Within r²SCAN, CaMgHg2Zn3S7 in No. 8 is found to have a cell volume of 648.1 Å³, a number of formula units Z of 2 and a volume per atom of 23.15 Å³.
Within GGA-PBE, W3CoB3 in Cmcm is found to have a cell volume (28 atoms) of 290.9 Å³ and a volume per atom of 10.39 Å³.
Within r²SCAN, Ac2TeSe2 in No. 122 is found to have a cell volume of 2662 Å³, a number of formula units Z of 16 and a volume per atom of 33.27 Å³.
Cs2WCl6 in I4/mmm was studied in r²SCAN+rVV10, where its cell volume equals 527.9 Å³, its number of atoms in the cell equals 18 and its volume per atom equals 29.33 Å³.
GaAl2PAs2 in No. 71 was studied in HSE, where its cell volume (12 atoms) equals 212.1 Å³.
Ca2Zr7O16 in R-3 was studied in r²SCAN, where its cell volume (hexagonal axes, Z = 3) equals 931.5 Å³.
Within PET-MAD-S 1.6 (machine-learned potential), MgPbS2 in No. 160 is found to have a cell volume (hexagonal axes, 12 atoms) of 339.6 Å³ and a volume per atom of 28.30 Å³.
Within MACE-MPA-0 (machine-learned potential), Hf2FeGe in Cmcm is found to have a cell volume of 268.3 Å³ and a number of atoms in the cell of 16.
Sc3CuNi2 in No. 123 was studied in GGA-PBEsol, where its cell volume (Z = 1) equals 93.91 Å³.
GeV3OS4 in P-1 was studied in r²SCAN+rVV10, where its cell volume (Z = 8) equals 1175 Å³.
Within GGA-PBEsol, Ni3Cu in No. 187 is found to have a cell volume of 42.47 Å³, a number of formula units Z of 1 and a volume per atom of 10.62 Å³.
NaAcTe2 in R-3m was studied in TM, where its cell volume (hexagonal axes, Z = 3) equals 426.3 Å³.